Computed values

NpY₃Li₃Te₈ (space group #166) by r²SCAN+rVV10 -> density-of-states mass of conduction electrons 5.8 m0, CB effective density of states at 300 K 3.5e+20 per cm³, separation between the lowest conduction band and the next one of the same spin 0.00 eV, mh 0.91 m0, effective hole mass for density of states calculations 2.1 m0, effective DOS Nv (T = 300 K) 7.8e+19 per cm³
HfIn₃F₇ (space group #8), free carriers (electrons) by HSE06 with spin–orbit coupling -> thermopower at 600 K for a doping level of 1e+18 cm⁻³ -603 μV/K, thermopower at 600 K for a doping level of 1e+19 cm⁻³ -405 μV/K, thermopower at 600 K for a doping level of 1e+20 cm⁻³ -211 μV/K, thermopower at 600 K for a doping level of 1e+21 cm⁻³ -65 μV/K
In₁₂Mn (space group #204) by r2SCAN -> formation energy 0.0 eV/atom
V2SiO5 (space group Fddd) by r²SCAN+U -> density ρ 3.88 g/cm^3, formation energy with respect to competing phases -11 meV per atom
AuY₂Si₂ (space group #12) by r2SCAN -> theoretical fundamental gap including spin–orbit effects 0.00 eV
Zn₈MgCa₅O₂N₈(0001) surface (space group #186) by r2SCAN -> E_surf 0.6 J m-2
FeSrP₂O₇ (space group #14) by r²SCAN+U -> energy above hull (E_hull) 0.0 meV per atom, density ρ 3.73 g/cm^3
Zn₃Pt₄Sc (space group #139) by r2SCAN -> formation energy -0.9 eV/atom
SrP₂O₆ (space group #15) by HSE06 -> theoretical lowest direct bandgap 7.59 eV, theoretical fundamental gap including spin–orbit effects 7.59 eV [measured: SrP2O6 (amorphous): optical gap = 6.8 eV (metaphosphate glass, thin sample, edge at 180 nm, VUV transmission edge)]
CuLaS₂ (space group #14), lanthanum interstitial, in the growth regime where the defect forms most readily by r²SCAN with HSE06 band edges -> defect formation energy at mid-gap 4.24 eV
PrOBr (space group P4/nmm) by r²SCAN+rVV10 -> closest Pr–O contact distance 2.37 Å, closest Pr–Br contact distance 3.27 Å
Ni₂Ba₂FrF₉ (space group #160) by r²SCAN+U shifted to the HSE06 gap -> threshold energy for direct absorption of 1 per micrometer 6.42 eV, theoretical optical absorption onset relative to Eg 0.13 eV, threshold energy for direct absorption of 10 per micrometer 6.72 eV, direct optical absorption coefficient α at λ = 589 nm 0.00 per μm, ideal solar cell efficiency for a 0.5 μm thick absorber with direct absorption only 0.0 %
Nb5Rh6Cu (space group Immm) by r2SCAN -> real permittivity ε′ at 633 nm -0.91, imaginary dielectric function ε2(633 nm) 33
SnHgMgS₄ (space group #74) by r2SCAN -> theoretical energy band gap 0.9 eV
ZnNiCoSc (space group #216) by r2SCAN -> max. atomic-sphere spin moment ms 1.24 μB
PdNaCsSi₂ (space group #187) by PBEsol -> effective mass of electrons 0.33 m0